Computed values

[DFT-r2SCAN] Tl2SeO3 (P-3m1): magnetic moment per atom = 0.00 Bohr magnetons per atom